Simulation summary

CuRe2O8·4H2O (space group P-1, No. 2) by r2SCAN+rVV10 shifted to the HSE06 gap -> direct absorption edge (α = 1 μm⁻¹) 6.19 eV, calculated energy difference ΔE (absorption onset minus band gap) 1.43 eV, direct absorption edge (α = 10 μm⁻¹) 6.26 eV, direct-transition absorption coefficient α(589 nm) 0.00 per μm, limiting efficiency of a 0.5-micrometre-thick solar cell based on the direct absorption spectrum 0.0 %
AlSiAsSe (space group P3m1, No. 156) by r2SCAN+rVV10 -> electron effective mass m* 0.48 m₀
NaLuF4 (space group P3, No. 143) by r2SCAN (remark: without LO-TO splitting) -> ω_max(Γ) 461 cm^-1
Fe17O18 (space group P-1, No. 2) by HSE06 -> calculated electronic band gap 1.9 eV